Calculated properties

| crystal | symmetry | system | theory | remark | result | observed |
|---|---|---|---|---|---|---|
| monoclinic Fr4N3Re | C2/c | nitrogen vacancy (VN), Wyckoff position 4e at (0, 0.85, 0.25) | HSE06 hybrid DFT | The perfect crystal gains by a distortion that a defect or a carrier set off in another calculation, so it is probably unstable at 0 K, and these numbers are for the undistorted form | transition level above valence band (+1/0) 1.65 eV; transition level below conduction band (+1/0) 0.63 eV | - |
| In3PO4 | P63 | - | r2SCAN meta-GGA | - | electron Frohlich coupling 1.46; electron polaron binding 52 meV; electron polaron mass 0.61 m_e; mean longitudinal polar phonon 35 meV | - |
| hexagonal Fe5Pd | P6/mmm | - | r2SCAN meta-GGA | - | volume 13 Å³/atom | - |
| hexagonal BaGa12O19 | P6_3mc | calculated at 300 K | r2SCAN meta-GGA | - | cubic forces at classical thermal displacements percent of harmonic 15; four phonon percent of heat carrying phonons scattering 5; tunnelling percent of conductivity 19 | - |
| tetragonal N2STi2 | I4/mmm | - | GGA-PBEsol | - | bulk modulus 146 GPa | - |
| orthorhombic GaGeHf | Cmcm | - | r2SCAN meta-GGA | - | states at the Fermi level per eV per atom of its element (Hf 5d) 0.64; states at the Fermi level per eV per atom of its element (Ga 4s) 0.027; states at the Fermi level per eV per atom of its element (Ga 4p) 0.26; states at the Fermi level per eV per atom of its element (Ge 4s) 0.024; states at the Fermi level per eV per atom of its element (Ge 4p) 0.084 | - |
| (010) monoclinic AuBi4Pd surface | P2_1/c | thickness t = 6.8 Å | HSE06 hybrid DFT | doubtful: it includes the strain energy of another functional's geometry | surface energy 0.5 J/m2 | - |
| hexagonal CoNi3 | P-6m2 | ε_biax = +1% in the (0001) plane | N12 | - | mean Fermi velocity 2.218 10⁵ m/s; spin polarisation near the Fermi level -79.45 %; largest spin moment on one atom 1.631 μB; energy relative to the unstrained cell 2.262 meV/atom; mean in-plane stress, positive in tension 3.881 GPa | unstrained CoNi3 (Fm-3m): ordered moment = 1.9 μB (for Co, neutron diffraction) |